Simulation summary

With r2SCAN+rVV10, we obtain for TiMnAuP in P4/nmm (remark: the magnetic order is undecided) a net moment of 0.00 μB/atom.
Calculations on Ca2NiPoO6 in P2_1/c with r2SCAN+U yield a nearest neighbours (Po–O) of 2.05 Å, a nearest neighbours (Ni–O) of 2.07 Å and a nearest neighbours (Ca–O) of 2.33 Å.